When Mn3Sn (Pm-3m) is calculated with r2SCAN+rVV10 (remark: not the ground state), the volume of the conventional unit cell is 65.22 Å³ and the number of atoms in the cell is 4.
When WS2 (tungsten disulfide) (Pmn21, No. 31) is calculated with rVV10, the volume of the conventional unit cell is 228.1 Å³ and the number of atoms in the cell is 12.
We ran r²SCAN on Na3Cd2SbS6 (C2/m) and found that its volume of the conventional unit cell is 509.0 Å³, its number of atoms in the cell is 24 and its volume per atom is 21.21 Å³.
We ran GGA-PBEsol on CdZnSeTe (Pmm2) and found that its volume of the conventional unit cell is 111.2 Å³, its number of atoms in the cell is 4 and its volume per atom is 27.81 Å³.
We ran GGA-PBE on Zn3MgGeO6 (R3m, No. 160) and found that its volume of the conventional unit cell (hexagonal axes, Z = 3) is 384.3 Å³ and its volume per atom is 11.65 Å³.
When spinel Rh2CuS4 is calculated with vdW-DF2, the volume of the conventional unit cell is 1056 Å³ and the number of formula units Z is 8.
When CuMn2RbSb2 (I4/mmm, No. 139) is calculated with r2SCAN+rVV10, the volume of the conventional unit cell is 334.6 Å³ and the number of atoms in the cell is 12.
When L12 Ir3V is calculated with LDA, the volume of the conventional unit cell is 54.14 Å³ and the number of atoms in the cell is 4.